Computed values

BiSbOSeS in P4/nmm, (001) slab by r²SCAN+rVV10 -> surface energy γ 0.26 J m⁻²
ZnRuO4 in P2/c, (001) slab, top layer O, then O by r²SCAN -> work function 6.44 eV
Ni(111)/TiO2(110) (brookite type) stack by r²SCAN+rVV10 (remark: this method failed a lab check: a work of adhesion's change between two substrates) -> work of separation 1.13 J m⁻², work of adhesion Wad (at most 2γ_metal) 1.13 J m⁻², angle of contact 123 °; vs observed: Ni on TiO2: work of adhesion = 1.76 J/m² (liquid metal, sessile drop)
vanadyl trifluoride in P21/c, two-dimensional (2D) nanosheet, 2-layer stack by r²SCAN -> surface ionisation energy 10.29 eV
LiIn2VCl5 in Cmc21 by r²SCAN+U+rVV10 -> magnetization M 0.33 μB per atom
SrCu2O4 in I41/a by HSE03 -> calculated direct band gap 1.978 eV, median of the optical transition energies 4.038 eV
BaCuOsO5 in C2/c by r²SCAN+U -> mean atoms-in-molecules (AIM) charge on Ba 1.65 e, mean atoms-in-molecules (AIM) charge on Cu 0.92 e, mean atoms-in-molecules (AIM) charge on Os 2.69 e, mean atoms-in-molecules (AIM) charge on O -1.05 e
antimony(III) phosphate in P21/m, hole transport by HSE06+SOC -> maximum PF/τ at room temperature 9.4 ×10¹⁰ W/(m K² s), maximum PF/τ at 600 K 30 ×10¹⁰ W/(m K² s), maximum PF/τ at 900 K 55 ×10¹⁰ W/(m K² s)
CsRbGeO3 in C2/m by r²SCAN shifted to the HSE06 gap -> b-axis refractive index at 589 nm 1.65, principal refractive index at 589 nm (axis inclined 49° to c) 1.70, refractive index n at 11° from [100] (λ = 589 nm) 1.71
Sc3GeSe2 in Immm by r²SCAN -> σ_abs/V for a small spherical nanoparticle in water at λ = 400–700 nm 15 μm²/μm³, σ_abs/V for a small spherical nanoparticle in water at λ = 700–1350 nm 9.4 μm²/μm³
La6AgSn in I4/mmm by r²SCAN -> real part of the dielectric constant at a wavelength of 633 nm -9.4, ε″(633 nm) 22
AgCuAl2Se4 in I-42m, silicon incorporated on the aluminum sublattice (Si_{Al}) by r²SCAN with HSE06 band edges -> ZPL energy for hole capture by the 0 charge state 1.50 eV, dFC (hole capture, initial charge state 0) 0.38 eV, mean energy of the phonons coupled to hole capture by a centre of charge 0 24 meV, Huang–Rhys factor S (lower bound, hole capture, q = 0) 15.9, ΔEb (classical, nonradiative hole capture, q = 0) 0.83 eV, luminescence peak if a centre of charge 0 captures a hole radiatively 1.12 eV
Ti2V2In in I4/mmm by r²SCAN -> real part of the dielectric constant at a wavelength of 633 nm 7.0, ε″(633 nm) 24
Sc5TiAs6 in C2/m by r²SCAN -> elastic constant C46 19.4 GPa
TlGa31O48 in P1 by r²SCANh -> calculated band gap Eg 3.69 eV
CaAgAu2Ga in I-4m2 by r²SCAN -> Vzz at the Ca nucleus 2.66 ×10²¹ V/m², η of the EFG at Ca 0.00, absolute value of eQV_zz/h at the calcium nucleus 2.62 MHz, highest zero-field quadrupole resonance frequency of the Ca nuclei 0.562 MHz, Vzz at the Ag nucleus -0.45 ×10²¹ V/m², η of the EFG at Ag 0.00
Ag5InF8 in C2/m by r²SCAN -> ΘD (elastic) 147.2 K
Cs5GeO3(NH)(NH2) in C2/m by G0W0@r²SCAN -> calculated difference between the direct and fundamental G0W0 band gaps without excitonic effects 0.02 eV
InGa2Sb3 in Cc by r²SCAN+rVV10 and r²SCAN -> elastic constant C46 -8.3 GPa
Sr7CaRh8Te8O48 in C2 by r²SCAN -> bulk modulus B0 104 GPa
MgSnSe2 in R-3m by r²SCAN -> formation energy relative to the convex hull 89 meV/atom, atomization energy per atom 3.38 eV/atom, volumetric mass density 5.16 g/cm³, ΔHf (incl. SOC) -0.868 eV/atom
La5Pd2Pt5 in C2/m by r²SCAN -> La 5d PDOS at EF (states/eV/La atom) 0.72, La 4f PDOS at EF (states/eV/La atom) 0.070, Pd 4d PDOS at EF (states/eV/Pd atom) 0.17, Pt 5d PDOS at EF (states/eV/Pt atom) 0.17
Y3RuO7 in C2221, (110) surface by r²SCAN (remark: may be polar) -> surface energy γ 1.25 J m⁻²
Cu(100)/Na2HgO2(001) by r²SCAN+rVV10 with HSE06 band edges (remark: this method failed a lab check: a barrier's change between two metals on one substrate) -> electron barrier height 1.13 eV, hole barrier height 1.66 eV